Q: What does DFT-r2SCAN give for VCa2O3 [Immm]?
A: The total magnetic moment is 0.00 μB/formula unit.

Task: estimate the DFT-r2SCAN result for SnRuLa [Pnma].
Answer: total magnetic moment 0.00 μB/formula unit

Q: What does r2SCAN+U give for PuRhCdO6 [P-31c]?
A: The total magnetic moment is 0.00 μB/formula unit.

Task: estimate the DFT-PBEsol result for Ni4MnGe6 [I-42m] (remark: another spin order may be lower).
Answer: total magnetic moment 3.82 μB/formula unit